DFT results

| Formula | Symmetry | Method | Result |
|---|---|---|---|
| Tl$_{4}$PbO$_{3}$ | R3m | r2SCAN meta-GGA | total magnetic moment 0.00 μB per formula unit |
| SrFe2O4 | Cmmm | r²SCAN+U | total spin moment 0.00 μB/formula unit |